Calculated properties

Crystal & Symmetry & System & Theory & Remark & Result \\
\hline
tetragonal Ba3Sr4Ag intermetallic & No. 123 & - & r2SCAN & - & electrons per atom (filled shells, Ba 5p) 6.0; band centre from the Fermi level (filled shells, Ba 5p) -14.74 eV; electrons per atom (filled shells, Ag 4d) 9.9; band centre from the Fermi level (filled shells, Ag 4d) -4.76 eV \\
monoclinic lithium cerium sulfide Li2CeS3 & No. 15 & - & r²SCAN with spin–orbit coupling & - & valence spin splitting 0.00 meV; valence spin splitting coefficient α 0.00 eV Å; conduction spin splitting 0.00 meV; conduction spin splitting coefficient α 0.00 eV Å \\
Ba6ZrS8 & Fm-3m & (100) surface, ending in Ba2ZrS4 over S, from the bulk band edges & HSE06 & - & surface electron affinity 2.16 eV \\
monoclinic La3YMg2 intermetallic & No. 10 & - & r2SCAN & - & largest spin moment within a sphere 0.22 μB \\
hexagonal Ge3 Mo4 N3 & No. 193 & - & r2SCAN & - & volume 13.1 Å³ per atom \\
CoAu2Sn4 & C2/m & - & r2SCAN & - & states at the Fermi level 0.41 per eV per atom \\
monoclinic francium iron bromide FrFeBr4 & No. 14 & - & r²SCAN+U+rVV10 & - & electrons per atom (filled shells, Fe 3d) 5.9; band centre from the valence band top (filled shells, Fe 3d) -5.31 eV; electrons per atom (filled shells, Br 4p) 5.5; band centre from the valence band top (filled shells, Br 4p) -1.29 eV \\
56.1B2O3-19.3Al2O3-24.6SiO2 glass (mol%) & - & - & r²SCAN with HSE06's shift & a learned potential made the glass & calculated Tauc gap 7.405 eV; refractive index at 633 nm 1.491 \\
orthorhombic calcium chromium fluoride CaCrF5 & No. 71 & - & r²SCAN+U shifted to the HSE06 gap & - & onset of direct absorption at 1 per μm 6.86 eV; calculated onset above band gap 1.56 eV; onset of direct absorption at 10 per μm 6.92 eV; direct absorption at 589 nm 0.00 per μm; efficiency of an ideal solar cell 0.5 μm thick by direct absorption 0.0 % \\
monoclinic calcium iron germanide CaFe2Ge2 & No. 12 & - & r2SCAN & - & field gradient Vzz (Ge) 7.23 ×10²¹ V/m²; field gradient's asymmetry (Ge) 0.01; quadrupole coupling size (Ge) 34.3 MHz; highest NQR line (Ge) 5.71 MHz \\
cubic titanium zinc nitride Ti3Zn2N & No. 213 & - & r2SCAN & - & bulk modulus 155 GPa \\
Nb2CAs MAX phase & - & - & r2SCAN & - & reflectance (450 nm) 46 %; reflectance (550 nm) 52 %; reflectance (633 nm) 56 %; reflectance (650 nm) 56 % \\
Mg2InSn2 & P4/mbm & - & r2SCAN & - & resistivity times mean free path along worst axis 21.7 ×10⁻¹⁶ Ω m² \\
monoclinic magnesium scandium sulfide MgSc4S7 & No. 8 & - & BSE on r²SCAN & - & linear dichroism of the S K edge 0.14 Mb; depth of the S K edge's first peak under the conduction band by the Bethe-Salpeter equation -1.7 eV \\
orthorhombic Se1 Te2 V3 & No. 57 & - & r²SCAN+rVV10 & - & formation energy -0.76 eV per atom \\
rhombohedral mercury indium zirconium bromide HgIn2ZrBr6 & No. 146 & - & r²SCAN+rVV10 shifted to the HSE06 gap & - & calculated onset above band gap 0.06 eV; onset of direct absorption at 10 per μm 2.65 eV; direct absorption at 589 nm 0.00 per μm; efficiency of an ideal solar cell 0.5 μm thick by direct absorption 10.0 % \\